{"compound": "bixbyite In2O3", "space_group": "Ia-3", "system": "Co on In's site, site 8a at 0 0 0", "method": "r2SCAN with HSE06 band edges", "remark": "further charges may be stable", "(2+/1+) double donor level above the valence band [eV]": 0.40, "(2+/1+) double donor level below the conduction band [eV]": 2.20, "(1+/0) donor level above the valence band [eV]": 1.48, "donor ionization energy (1+/0) [eV]": 1.11}
{"compound": "monoclinic Li₅TaO₅", "space_group": "C2/m", "system": "Li-on-Ta antisite defect (Li_Ta)", "method": "r2SCAN with HSE06 band edges", "remark": "further charges may be stable", "(3-/4-) transition level above the valence band [eV]": 3.46, "(3-/4-) transition level below the conduction band [eV]": 1.90}
{"compound": "triclinic SrSc₂(SeO₃)₄", "space_group": "P1̄", "system": "substitutional Mn impurity at the Sc site (Mn_Sc), Wyckoff position 1e at (0.5, 0.5, 0)", "method": "HSE06", "(1+/0) donor level above the valence band [eV]": 1.13, "donor ionization energy (1+/0) [eV]": 4.50, "acceptor ionization energy (0/1-) [eV]": 2.47, "(0/1-) acceptor level below the conduction band [eV]": 3.15}
{"compound": "Ge3SeS2", "space_group": "P21/m", "system": "S vacancy, site 2e at 0.73 0.25 0.95", "method": "DD-RSH-CAM", "remark": "further charges may be stable", "(2+/1-) transition level above the valence band [eV]": 0.50, "(2+/1-) transition level below the conduction band [eV]": 0.35, "(1-/2-) double acceptor level above the valence band [eV]": 0.64, "(1-/2-) double acceptor level below the conduction band [eV]": 0.21}
{"compound": "amorphous HfO₂", "system": "substitutional Pb impurity at the Hf site (Pb_Hf), site-averaged", "method": "HSE06", "remark": "this method failed its lab check; a learned potential made the glass", "(0/2-) transition level above the valence band [eV]": 2.52, "(0/2-) transition level below the conduction band [eV]": 3.14}
{"compound": "monoclinic BaHI₃O₉", "space_group": "P2₁/c", "system": "missing H atom (v_H)", "method": "HSE06", "remark": "further charges may be stable", "(1+/0) donor level above the valence band [eV]": 0.87, "donor ionization energy (1+/0) [eV]": 3.87, "acceptor ionization energy (0/1-) [eV]": 0.87, "(0/1-) acceptor level below the conduction band [eV]": 3.87}
{"compound": "α-ZnP₂O₆", "system": "substitutional N impurity at the O site (N_O), 8f site at (0.15, 0.49, 0.46)", "method": "r2SCAN with HSE06 band edges", "remark": "further charges may be stable", "acceptor ionization energy (0/1-) [eV]": 2.47, "(0/1-) acceptor level below the conduction band [eV]": 4.61}
{"compound": "MgSeO3", "space_group": "Pnma", "system": "Eu on Mg's site", "method": "r2SCAN with HSE06 band edges", "remark": "further charges may be stable", "(1+/0) donor level above the valence band [eV]": 2.39, "donor ionization energy (1+/0) [eV]": 3.23, "(0/2-) transition level above the valence band [eV]": 4.11, "(0/2-) transition level below the conduction band [eV]": 1.50}
{"compound": "double perovskite La₂MgGeO₆", "system": "interstitial H (Hᵢ)", "method": "r2SCAN with HSE06 band edges", "(1+/1-) transition level above the valence band [eV]": 4.08, "(1+/1-) transition level below the conduction band [eV]": 1.92}
{"compound": "tetragonal HfSiO₄", "space_group": "I4₁/amd", "system": "vacancy-H pair (v_Hf–Hᵢ)", "method": "r²SCAN", "remark": "the host may rearrange around v_Hf–H_i(+2); the host may rearrange around v_Hf–H_i(+1)", "(2+/1+) double donor level above the valence band [eV]": -0.18}
{"compound": "AlN", "system": "S-vacancy pair (S_N–v_Al)", "method": "HSE06", "remark": "S_N–v_Al can rearrange into a lower defect", "(1+/0) donor level above the valence band [eV]": 1.58, "donor ionization energy (1+/0) [eV]": 4.01, "acceptor ionization energy (0/1-) [eV]": 2.02, "(0/1-) acceptor level below the conduction band [eV]": 3.57, "(1-/2-) double acceptor level above the valence band [eV]": 2.49, "(1-/2-) double acceptor level below the conduction band [eV]": 3.11}
{"compound": "AsS2", "space_group": "P21", "system": "Se on S's site, site 2a at 0.4 0.82 0.25", "method": "HSE06", "(0/2-) transition level above the valence band [eV]": 1.91, "(0/2-) transition level below the conduction band [eV]": 0.15}
{"compound": "monoclinic Ag₃BiCd₂O₆", "space_group": "C2/m", "system": "missing Bi atom (v_Bi)", "method": "HSE06", "(1+/0) donor level above the valence band [eV]": 0.06, "donor ionization energy (1+/0) [eV]": 0.70}
{"compound": "monoclinic Cu₂TiSe₃", "space_group": "C2/m", "system": "Ti-on-Cu antisite defect (Ti_Cu), Wyckoff 4i, at 0.04 0 0.16 in direct coordinates", "method": "r2SCAN with HSE06 band edges", "remark": "further charges may be stable", "(3+/2+) triple donor level above the valence band [eV]": 0.13, "(3+/2+) triple donor level below the conduction band [eV]": 0.71, "(2+/1+) double donor level above the valence band [eV]": 0.23, "(2+/1+) double donor level below the conduction band [eV]": 0.61, "(1+/0) donor level above the valence band [eV]": 0.79, "donor ionization energy (1+/0) [eV]": 0.05}
{"compound": "orthorhombic YMgInS₄", "space_group": "Imma", "system": "missing In atom (v_In)", "method": "r2SCAN with HSE06 band edges", "(3+/1+) transition level above the valence band [eV]": 0.94, "(3+/1+) transition level below the conduction band [eV]": 0.78, "(1+/3-) transition level above the valence band [eV]": 1.43, "(1+/3-) transition level below the conduction band [eV]": 0.29}
{"compound": "4H-SiC", "system": "Ga-Mg pair (Ga_Si–Mg_Si)", "method": "HSE06", "remark": "at or just beyond a band edge in HSE06", "(1+/0) donor level above the valence band [eV]": -0.02, "donor ionization energy (1+/0) [eV]": 3.16}